Computed values

| formula | symmetry | functional | vibrational entropy (50 K) [J/(mol K)] | vibrational entropy (100 K) [J/(mol K)] | vibrational entropy (200 K) [J/(mol K)] | vibrational entropy (298 K) [J/(mol K)] | vibrational entropy (600 K) [J/(mol K)] | vibrational entropy (1000 K) [J/(mol K)] |
|---|---|---|---|---|---|---|---|---|
| BaP10 | No. 36 | r2SCAN | 34 | 91 | 199 | 285 | 460 | 596 |
| CrHgPb2O6 | No. 2 | r²SCAN+rVV10 | 52 | 119 | 221 | 295 | 447 | 568 |
| MoAlCa2O6 | No. 14 | r²SCAN+U | 6 | 33 | 107 | 174 | 323 | 444 |
| Mn2ZnS4 | No. 227 | r2SCAN | 16.1 | 60.2 | 144.9 | 205.8 | 322.0 | 410.2 |
| SrSnS3 | Cmcm | r2SCAN | 16.0 | 52.5 | 116.0 | 160.5 | 244.5 | 307.5 |
| HfMnBr6 | No. 163 | r²SCAN+U+rVV10 | 65.6 | 153.6 | 272.8 | 348.8 | 485.6 | 587.2 |
| KVS2O8 | No. 12 | r²SCAN+U | 22 | 67 | 152 | 222 | 383 | 521 |
| K2MnP2S6 | P21/c | r²SCAN+rVV10 | 53 | 134 | 262 | 353 | 530 | 668 |